r²SCAN+rVV10 gives Mg$_{3}$As$_{2}$ (P4$_{2}$/nmc) a net magnetic moment μ of 0.00 μB per atom.